Computed values

tetragonal YSc4Mg [P4/mmm, tetragonal] by r2SCAN => colour CIELAB (L*) 79, colour CIELAB (a*) 0.00, colour CIELAB (b*) 6, colour CIELAB (C*) 6
MnNiPtIn [F-43m] by r2SCAN => colour CIELAB (L*) 75, colour CIELAB (a*) -5, colour CIELAB (b*) 3, colour CIELAB (C*) 6
rhombohedral CaNiCuZn [R3m, rhombohedral] by r2SCAN => colour CIELAB (L*) 82, colour CIELAB (a*) 1, colour CIELAB (b*) 6, colour CIELAB (C*) 6
Ba2Pt [R-3m] by r²SCAN+rVV10 => colour CIELAB (L*) 68, colour CIELAB (a*) -10, colour CIELAB (b*) 23, colour CIELAB (C*) 25
orthorhombic LaPdCu2 [Cmcm, orthorhombic] by r2SCAN => colour CIELAB (L*) 77, colour CIELAB (a*) 4, colour CIELAB (b*) 1, colour CIELAB (C*) 4
tetragonal La2Rh3GaSi4 [P-4m2, tetragonal] by r2SCAN => colour CIELAB (L*) 74, colour CIELAB (a*) 4, colour CIELAB (b*) 3, colour CIELAB (C*) 5
tetragonal Sc2TaRh9 [P4/mmm, tetragonal] by r2SCAN => colour CIELAB (L*) 82, colour CIELAB (a*) 2, colour CIELAB (b*) 7, colour CIELAB (C*) 8
tetragonal TaPd6Ga [P4/mmm, tetragonal] by r2SCAN => colour CIELAB (L*) 83, colour CIELAB (a*) -2, colour CIELAB (b*) -1, colour CIELAB (C*) 3
rhombohedral Hf2AsSe2 [R-3m, rhombohedral] by r²SCAN+rVV10 => colour CIELAB (L*) 56, colour CIELAB (a*) 14, colour CIELAB (b*) -10, colour CIELAB (C*) 17
orthorhombic TaIr [Pmma, orthorhombic] by r2SCAN => colour CIELAB (L*) 77, colour CIELAB (a*) 0.00, colour CIELAB (b*) 0.00, colour CIELAB (C*) 1
orthorhombic La3Pt2Ag2Ge4 [Immm, orthorhombic] by r2SCAN => colour CIELAB (L*) 71, colour CIELAB (a*) 3, colour CIELAB (b*) -1, colour CIELAB (C*) 3
HfCoZnAl [F-43m] by r2SCAN => colour CIELAB (L*) 76, colour CIELAB (a*) -2, colour CIELAB (b*) 2, colour CIELAB (C*) 3
tetragonal Ca2Pd5Bi [I4mm, tetragonal] by r2SCAN => colour CIELAB (L*) 78, colour CIELAB (a*) -1, colour CIELAB (b*) 3, colour CIELAB (C*) 4
tetragonal Sc2GaAl [P4/mmm, tetragonal] by r2SCAN => colour CIELAB (L*) 81, colour CIELAB (a*) 0.00, colour CIELAB (b*) 3, colour CIELAB (C*) 3
trigonal Sb2Br9 [P-3m1, trigonal] by r²SCAN+rVV10 => colour CIELAB (L*) 34, colour CIELAB (a*) 12, colour CIELAB (b*) -5, colour CIELAB (C*) 13
orthorhombic CuAgIn [Pnma, orthorhombic] by r2SCAN => colour CIELAB (L*) 88, colour CIELAB (a*) -1, colour CIELAB (b*) 0.00, colour CIELAB (C*) 1